compound & symmetry & case & theory & remark & highest optical phonon frequency at Γ [cm⁻¹] \\
\hline
TiNi2Pt & Fm-3m & - & r2SCAN meta-GGA & without LO-TO splitting & 203 \\
hexagonal AuAg₂In & No. 187 & - & DFT (PBEsol) & without LO-TO splitting & 169 \\
KZnAs & P63/mmc & - & DFT (PBEsol) & without LO-TO splitting & 243 \\
cubic Li₂RhAl & No. 216 & in the unit cell of Li₂AgAl & DFT (PBEsol) & without LO-TO splitting & 387 \\
orthorhombic NdTiNbO₆ & No. 19 & - & r2SCAN meta-GGA & without LO-TO splitting & 857 \\
cubic Cs₂NaLaBr₆ & - & - & r2SCAN+rVV10 & without LO-TO splitting & 193 \\
orthorhombic KPaO₃ & No. 62 & - & r2SCAN+rVV10 & without LO-TO splitting & 826 \\
TiSiC2 & R3m & +2% biaxial strain in the (0001) plane & PET-MAD-S 1.6+D3(BJ) (machine-learned potential) & without LO-TO splitting & 779 \\